DFT results

| compound | space group | theory | result |
|---|---|---|---|
| Sn4Rh | I41/acd | DFT (r2SCAN) | field gradient Vzz (Rh) 1.75 ×10²¹ V/m²; field gradient's asymmetry (Rh) 0.91; field gradient Vzz (Sn) 11.0 ×10²¹ V/m²; field gradient's asymmetry (Sn) 0.79 |
| Rb2AuGaH6 | Cm | DFT (r2SCAN) | field gradient Vzz (Rb) 2.47 ×10²¹ V/m²; field gradient's asymmetry (Rb) 0.66; quadrupole coupling size (Rb) 7.96 MHz; highest NQR line (Rb) 4.25 MHz; field gradient Vzz (Ga) -1.39 ×10²¹ V/m²; field gradient's asymmetry (Ga) 0.69 |
| Ir3Mg3Gd2La | Amm2 | DFT (r2SCAN) | field gradient Vzz (La) -1.78 ×10²¹ V/m²; quadrupole coupling size (La) 8.85 MHz; highest NQR line (La) 1.89 MHz; field gradient Vzz (Gd) -5.08 ×10²¹ V/m²; field gradient's asymmetry (Gd) 0.85 |
| InZn8Ca3 | R3m | DFT (r2SCAN) | field gradient Vzz (In) -2.26 ×10²¹ V/m²; field gradient's asymmetry (In) 0.00; quadrupole coupling size (In) 42.2 MHz; highest NQR line (In) 7.03 MHz |
| TbLi3As2 | P-3m1 | DFT (r2SCAN) | field gradient Vzz (As) 0.85 ×10²¹ V/m²; field gradient's asymmetry (As) 0.00; quadrupole coupling size (As) 6.38 MHz; highest NQR line (As) 3.19 MHz |
| K2MnSO4F3 | P21/c | r2SCAN+U | field gradient Vzz (S) 3.51 ×10²¹ V/m²; field gradient's asymmetry (S) 0.76; quadrupole coupling size (S) 5.88 MHz; highest NQR line (S) 3.21 MHz |
| GaPd2Mg2Sc5 | P4/mbm | DFT (r2SCAN) | field gradient Vzz (Mg) -0.32 ×10²¹ V/m²; field gradient's asymmetry (Mg) 0.87; quadrupole coupling size (Mg) 1.56 MHz; highest NQR line (Mg) 0.421 MHz; field gradient Vzz (Pd) 8.85 ×10²¹ V/m²; field gradient's asymmetry (Pd) 0.10 |
| Sn4Cu2Sr3 | C2/m | DFT (r2SCAN) | field gradient Vzz (Cu) 3.43 ×10²¹ V/m²; field gradient's asymmetry (Cu) 0.19; quadrupole coupling size (Cu) 18.2 MHz; highest NQR line (Cu) 9.17 MHz |
| tin(IV) sulfate | C2/m | r2SCAN+rVV10 | field gradient Vzz (Sn) -11.2 ×10²¹ V/m²; field gradient's asymmetry (Sn) 0.86; field gradient Vzz (S) -5.32 ×10²¹ V/m²; field gradient's asymmetry (S) 0.04; quadrupole coupling size (S) 8.92 MHz; highest NQR line (S) 4.46 MHz |
| IrAg2BaBr8 | P-1 | r2SCAN+rVV10 | field gradient Vzz (Ag) 3.75 ×10²¹ V/m²; field gradient Vzz (Ba) 8.84 ×10²¹ V/m²; field gradient's asymmetry (Ba) 0.76; quadrupole coupling size (Ba) 50.4 MHz; highest NQR line (Ba) 27.6 MHz |
| In2Rh2Ba | I4/mmm | DFT (r2SCAN) | field gradient Vzz (Ba) -12.1 ×10²¹ V/m²; field gradient's asymmetry (Ba) 0.00; quadrupole coupling size (Ba) 68.8 MHz; highest NQR line (Ba) 34.4 MHz; field gradient Vzz (Rh) 3.24 ×10²¹ V/m²; field gradient's asymmetry (Rh) 0.00 |
| NiAgSe2 | P63/mmc | DFT (r2SCAN) | field gradient Vzz (Ag) -17.3 ×10²¹ V/m²; field gradient's asymmetry (Ag) 0.00; field gradient Vzz (Ni) 2.54 ×10²¹ V/m²; field gradient's asymmetry (Ni) 0.00; quadrupole coupling size (Ni) 9.94 MHz; highest NQR line (Ni) 4.97 MHz |